* PbSnI4 (Pmm2, orthorhombic): HSE06+D3 calculated band gap E_g 1.70 eV
* LuSc2RhC4 (Immm, orthorhombic): DFT (r2SCAN) calculated band gap E_g 0.00 eV
* NaBa3TaO6 (R-3c): an optimally tuned hybrid with spin-orbit coupling calculated band gap E_g 5.68 eV
* CdSb (Pbca), (001) surface, 4.4 Å film: DFT (r2SCAN) calculated band gap E_g 1.23 eV; vs expt.: bulk CdSb (Pbca): band gap 0.45 eV (298 K)
* BeHgZn2Te4 (Pm, monoclinic): mBJ calculated band gap E_g 1.61 eV
* Cs2SrP6 (P6/m, hexagonal): an optimally tuned hybrid with spin-orbit coupling calculated band gap E_g 1.58 eV
* BaNiO3-type BaZrSe3: r²SCAN+rVV10 calculated band gap E_g 0.00 eV
* HfNbC2 (P4/mmm, tetragonal), 1 + 1 superlattice: DFT (r2SCAN) calculated band gap E_g 0.00 eV
* RbLaO2 (R-3m, rhombohedral), at 5 GPa: HSE06@PBE calculated band gap E_g 4.76 eV
* diamond (C), +1.6% biaxial strain in the (001) plane, other dimensions held: GW (G0W0@PBE) calculated band gap E_g 4.99 eV; vs expt.: C (diamond, Fd-3m): band gap 5.47 eV (undoped)
* double perovskite Ba2MgWO6 (Fm-3m): LDA (VWN) calculated band gap E_g 2.85 eV
* wurtzite GaN (P63mc, hexagonal), at 6 GPa: GW (G0W0@PBE) calculated band gap E_g 3.31 eV; vs expt.: GaN (P63mc) at ambient pressure: band gap 3.36 eV (bulk)